Calculated properties

In experiments on Ba3ZnTa2O9 (P-3m1), the density is 7.944 g/cm³ (hexagonal perovskite, ceramic, X-ray density).
Q: What does r2SCAN+rVV10 give for Ba3ZnTa2O9 (P-3m1)?
A: The theoretical density is 8.00 g/cm³, the energy above the lowest-energy combination of other phases is -53 meV per atom and the E$_{coh}$ is 6.56 eV atom⁻¹.

Task: estimate the r²SCAN result for double perovskite Bi$_2$FeCrO$_6$.
Answer: theoretical density 8.47 g/cm³ and E$_{coh}$ 4.61 eV atom⁻¹

In the lab, Ti2O3 (R-3c) shows a density of 4.53 g/cm³ (298 K).
Task: estimate the r2SCAN+U result for Ti$_2$O$_3$ (C2/c).
Answer: theoretical density 4.40 g/cm³

Q: What does r2SCAN+rVV10 give for glassy aluminum hafnium oxide (Al$_{0.93}$Hf$_{0.07}$O$_{1.535}$) (remark: a learned potential made the glass)?
A: The density (d) is 3.782 g/cm³, the Young's modulus E is 158.242 GPa, the mean cation coordination number is 4.689, the average bond length d$_{avg}$ is 1.839 Å and the per-atom formation energy is -3.251 eV atom⁻¹.

Task: estimate the r²SCAN result for MgSc3CrZr3N8 (Pmmm).
Answer: theoretical density 5.49 g/cm³, energy above the lowest-energy combination of other phases 28 meV per atom, E$_{coh}$ 6.36 eV atom⁻¹ and density of states at the Fermi level 0.17 per eV per atom

Q: What does r²SCAN give for RbNiH$_3$ (P6$_3$/mmc)?
A: The theoretical density is 3.53 g/cm³, the energy above the lowest-energy combination of other phases is -18 meV per atom and the E$_{coh}$ is 2.74 eV atom⁻¹.

Task: estimate the r²SCAN result for W$_3$Si$_5$Ge (C2).
Answer: theoretical density 10.36 g/cm³, average nearest-neighbor distance 2.562 Å, length of lattice vector a 4.620 Å, lattice parameter b 7.988 Å, length of lattice vector c 6.641 Å and β (conventional cell) 90.30 °

Q: What does r2SCAN+rVV10 give for amorphous Ta74Bi14Ti12 oxide (remark: a learned potential made the glass)?
A: The mass per unit volume is 7.47 g/cm³.